First-principles data

Formula	Symmetry	Theory	Remark	Heat of formation [eV/atom]
monoclinic Ag6Au5Ga	C2/m	r²SCAN	-	-0.05
NASICON-type Ti2(PO4)3	-	HSE	-	-2.50
cubic HfAuAl	F-43m	RPA@r²SCAN	-	-0.50
pyrochlore La2Hf2O7	Fd-3m	vdW-DF2	-	-3.93
orthorhombic Lu2Zn2O5	Pnnm	r²SCAN	-	-2.80
Zn2SnO3(CO3)	C2/m	r²SCAN+rVV10	-	-1.63
tetragonal AgCuPS4	I-4	r²SCAN	doubtful: it includes the strain energy of another functional's geometry	-0.27
Ho3Ag3Ga8	Immm	r²SCAN	-	-0.50